First-principles data

formula, symmetry, theory, remark, piezoelectric stress coefficient (e31) [C/m²], piezoelectric stress coefficient (e32) [C/m²], piezoelectric stress coefficient (e33) [C/m²], piezoelectric stress coefficient (e34) [C/m²], piezoelectric stress coefficient (e35) [C/m²], piezoelectric stress coefficient (e36) [C/m²]
Ga2MnS3Te, #1, r²SCAN and HSE06, signs depend on the cell's orientation, 0.01, 0.09, -0.05, 0.00, -0.09, 0.14